DFT-r2SCAN predicts that the (100) surface of Ni3Nb7O20 in Cmmm has a surface ionization energy of 5.15 eV.
r2SCAN+U+rVV10 predicts that IrMnCl₆ in C2, no. 5 has a nearest neighbours (Ir–Cl) of 2.32 Å and a nearest neighbours (Mn–Cl) of 2.48 Å.
DFT (LDA) gives the (100) surface of Ca4Zn3In in I4/mmm (7.8 Å film) a density of states within about 0.2 eV of the Fermi level of 0.817 states/eV per atom.
As measured, Ge3N4 (Fd-3m) has a = 8.213 Å (γ, spinel). SCAN predicts that γ-germanium(IV) nitride has a lattice constant a of 8.228 Å.
DFT-HSE06 gives ZnPb₄SeTe₄ in R3m, no. 160 a calculated band gap of 1.10 eV.
HSE06 with spin–orbit coupling gives holes in YbPo in Fm-3m a highest power factor over relaxation time (900 K) of 14 ×10¹⁰ W/(m K² s).
r2SCAN+U predicts that Mn₂Bi₃O₇ in P2₁, no. 4 has a Neel temperature of 70 K, a mean field temperature of 179 K, a Curie Weiss temperature of 63 K, a magnon bandwidth of 36 meV and a fastest magnon speed of 4.1 km/s.
DFT-r2SCAN predicts that ScCo3Si2 in P6/mmm has an interband ε2 (3 eV) of 11 and an interband ε2 (5 eV) of 7.3.
Experimentally, Bi2Cs3I6Cl3 (P-3m1) has a band gap of 2.07 eV. PBE0 gives Bi₂Cs₃I₆Cl₃ in P3̄m1, no. 164 (r2SCAN+rVV10 optimized structure) a calculated band gap of 3.29 eV.
r2SCAN+U shifted to the HSE06 gap predicts that CaV₃P₄O₁₄ in P2₁/c, no. 14 has a refractive index at long wavelengths of 1.71, an electronic permittivity of 2.93, a refractive index at 589 nm of 1.73, a birefringence at long wavelengths of 0.008, a birefringence at 589 nm of 0.009 and a Abbe number of 58.
DFT-r2SCAN gives EuInGe2O7 in C2 a mean Bader charge (Eu) of 2.18 e, a mean Bader charge (In) of 2.05 e, a mean Bader charge (Ge) of 2.49 e and a mean Bader charge (O) of -1.32 e.
r2SCAN with HSE06 band edges predicts that lanthanum incorporated on the mercury sublattice in Hg₂AsO₄F in C2/c, no. 15 (at (0.05, 0.25, 0.49), Wyckoff 8f) (remark: further charges may be stable) has a transition level above valence band (+1/0) of 2.18 eV and a transition level below conduction band (+1/0) of 0.03 eV.
r2SCAN+rVV10 gives bismuth copper oxytelluride in P4/nmm, no. 129 a volume of 19.2 Å³/atom.
r2SCAN+rVV10 gives C₁₆H₁₂FeN₈ in C2/c, no. 15 an energy above hull of 224 meV/atom, a cohesive energy of 5.22 eV/atom and a density of 1.56 g/cm³.
DFT-r2SCAN predicts that V₆Si₅ in Ibam, no. 72 (remark: metallic, and in good metals electrons carry most of the heat) has a bulk over shear modulus of 1.37, a longitudinal sound speed of 8.23 km/s, a transverse sound speed of 5.01 km/s, a mean sound speed of 5.53 km/s, a Debye temperature of 702 K and a minimum lattice thermal conductivity of 1.8 W/(m K).
r2SCAN+rVV10 gives F-43m CuCl(110) on Pm-3m Ca3SnO(110) a work of separation of 1.72 J/m², a shortest distance across of 2.49 Å and an interface dipole of 1.54 eV.
DFT-r2SCAN predicts that TaVMn in Imma has a log moment slope with log volume of 3.69 and a hydrostatic bulk modulus of 188 GPa.
r2SCAN with spin–orbit coupling predicts that Pd₃Sr₂P₃ in Immm, no. 71 (remark: The undoped crystal's own electrons and holes change the coefficient by 10 μV/K or more up to 10²¹ per cm³ at 300 K, up to 10²¹ at 600 K and up to 10²¹ at 900 K, and the second set's often at heavier doping and lower temperature too. Those values, of which some even have their sign reversed, hang on the overlap, and on giving electrons and holes the same relaxation time. r2SCAN can close a real gap) has a undoped Seebeck coefficient with scattering by density of states (300 K) of -16 μV/K, a undoped Seebeck coefficient with scattering by density of states (600 K) of -30 μV/K and a undoped Seebeck coefficient with scattering by density of states (900 K) of -36 μV/K.
DFT-r2SCAN predicts that Cu₂Os₅Hf₆Li₂Sb₆ in C2, no. 5 has a magnetic moment of 0.00 μB/atom.
r2SCAN+U gives Mn₃Na₂Cl₈ in R3̄m, no. 166 (remark: without LO-TO splitting) a highest zone-center phonon of 249 cm-1.
r2SCAN+rVV10 predicts that C₁₁H₁₉N₃O₃ in P1, no. 1 has an electron mass (at 7° from [110]) of 3.8 m_e, an electron mass (at 20° from [1−10]) of 4.2 m_e and an electron mass (at 11° from the normal to the ab plane) of 13 m_e.
r2SCAN+rVV10 shifted to the HSE06 gap gives Rb2AgAsS4 in Fddd a refractive index at long wavelengths of 2.03, an electronic permittivity of 4.11, a refractive index at 589 nm of 2.11, a birefringence at long wavelengths of 0.119, a birefringence at 589 nm of 0.135 and a Abbe number of 16.
r2SCAN+rVV10 gives a film of I4/mcm Cr₅B₃(112) on P3₁21 IrGe₄(101̄0) a work of separation of 4.11 J/m², a shortest distance across of 2.22 Å and a contact potential of 0.387 eV.
DFT-r2SCAN gives MnCrV₄ in P4/mmm, no. 123 a volume of 12.3 Å³/atom.